Simulation summary

Zn3Sr4Si (Pmm2, orthorhombic) by r²SCAN → theoretical band gap 0.00 eV
Nb7MnS16 (Pmma, orthorhombic) by HSE06 → theoretical band gap 0.00 eV
MoK2I4Cl2 (C2/m, monoclinic) by HSE06 → theoretical band gap 0.86 eV
MgSr3O4 (Pm-3m, cubic) by HSE06 → theoretical band gap 3.47 eV
Cu3Cr4YO12 (Im-3, cubic) by optB88-vdW → theoretical band gap 0.00 eV
CsTlHg2Sb2 (P-3m1) by HSE06 → theoretical band gap 0.00 eV
Fe2ZnSn4 (R-3m) by LAK (remark: not the ground state) → theoretical band gap 0.00 eV
TiAg6F12 (R-3, rhombohedral) by r²SCAN → theoretical band gap 0.00 eV
PuInBr4 (C2/c, monoclinic) by HSE06 → theoretical band gap 2.42 eV
1T-SnS2 by TASK → theoretical band gap 2.20 eV [lab value: band gap 2.2 eV (298 K, direct)]
IrMnHfGe (F-43m, cubic) by r²SCAN → theoretical band gap 0.49 eV
CuTbCaSe2S (Cmcm, orthorhombic) by HSE06 (remark: 4f levels left out) → theoretical band gap 1.79 eV
Sn6SSe4Te (P3m1) by sX-LDA → theoretical band gap 0.26 eV
Cu2Al2Se3S (C2) by HSE06 → theoretical band gap 2.47 eV
AlCo2W3 (P4/mmm, tetragonal) by r²SCAN → theoretical band gap 0.00 eV
LiCrVP2O10H2 (P1, triclinic) by HSE06 → theoretical band gap 2.56 eV
Cu3Ni4Co(11-20) surface (P3m1, trigonal), 4.9 Å thick by HSE06 → theoretical band gap 0.00 eV
ZrK2Ge2O6 (C2/m, monoclinic) by HSE06 → theoretical band gap 4.81 eV
KSiF5 (Imm2, orthorhombic) by HSE06 → theoretical band gap 9.05 eV
Ga15MnY16O48 (P1, triclinic) by r2SCANh → theoretical band gap 2.92 eV
Zn2SnPbTe4 (I-4, tetragonal) by r²SCAN → theoretical band gap 0.56 eV
RhCu6Pt (P-6m2) by TPSS → theoretical band gap 0.00 eV
ZnIn2SiAs4 (I-4) by HSE06 → theoretical band gap 1.05 eV
Mn2W (I4/mmm) by r2SCAN+rVV10 → theoretical band gap 0.00 eV